- Pm6TeO12 (R-3): r2SCAN shifted to the HSE06 gap refractive index at 589 nm (across c) 1.99, refractive index at 589 nm (along c) 1.98
- C12H15N5O3 (P-1): r2SCAN+rVV10 shifted to the HSE06 gap refractive index at 589 nm (at 35° from a) 1.51, refractive index at 589 nm (at 48° from b) 1.84, refractive index at 589 nm (at 21° from c) 2.04
- C6H12Cl2MnN4O2 (P21/c): r2SCAN+rVV10 shifted to the HSE06 gap refractive index at 589 nm (along b) 1.61, refractive index at 589 nm (at 22° from c) 1.63, refractive index at 589 nm (at 27° from a) 1.69
- TlBrO4 (Pnma): r2SCAN shifted to the HSE06 gap refractive index at 589 nm (along a) 1.89, refractive index at 589 nm (along b) 1.86, refractive index at 589 nm (along c) 1.87
- BaAs2O6 (P63/mcm): r2SCAN shifted to the HSE06 gap refractive index at 589 nm (across c) 1.83, refractive index at 589 nm (along c) 1.82
- Li3Co(BO3)2 (P-1): r2SCAN+U shifted to the HSE06 gap refractive index at 589 nm (at 36° from b) 1.68, refractive index at 589 nm (at 55° from a) 1.87, refractive index at 589 nm (at 37° from a) 1.93
- Ba2MgV2Si4O14 (P1): r2SCAN+U shifted to the HSE06 gap refractive index at 589 nm (nearly perpendicular to the bc plane) 1.72, refractive index at 589 nm (at 44° from b) 1.76, refractive index at 589 nm (at 46° from c) 2.01
- SrY2O4 (Pnma): r2SCAN shifted to the HSE06 gap refractive index at 589 nm (along a) 1.92, refractive index at 589 nm (along b) 1.95, refractive index at 589 nm (along c) 1.94
- Cu2TiSe3 (P21/m): r2SCAN+rVV10 shifted to the HSE06 gap refractive index at 589 nm (at 34° from c) 3.23, refractive index at 589 nm (along b) 3.48, refractive index at 589 nm (at 45° from a) 4.73
- CsSrBr2Cl (P4/mbm): r2SCAN+rVV10 shifted to the HSE06 gap refractive index at 589 nm (across c) 1.69, refractive index at 589 nm (along c) 1.68
- Ca2PdNbO6 (P21/m): r2SCAN shifted to the HSE06 gap refractive index at 589 nm (at 45° from c) 2.92, refractive index at 589 nm (along b) 3.02, refractive index at 589 nm (at 42° from a) 4.98
- Rb3Bi(PO4)2 (P-3m1): r2SCAN shifted to the HSE06 gap+SOC refractive index at 589 nm (across c) 1.74, refractive index at 589 nm (along c) 1.75
- Rb2Co2PaO6 (Cm): r2SCAN+U shifted to the HSE06 gap refractive index at 589 nm (perpendicular to the ab plane) 1.91, refractive index at 589 nm (along a) 2.11, refractive index at 589 nm (along b) 2.11
- KNaAmNbO5 (P4/nmm): r2SCAN shifted to the HSE06 gap refractive index at 589 nm (across c) 1.89, refractive index at 589 nm (along c) 1.86
- Tl3ReClF6 (P4/mbm): r2SCAN shifted to the HSE06 gap refractive index at 589 nm (across c) 1.85, refractive index at 589 nm (along c) 1.87
- Mg2SiTe4 (I-42m): r2SCAN+rVV10 shifted to the HSE06 gap refractive index at 589 nm (across c) 2.69, refractive index at 589 nm (along c) 2.62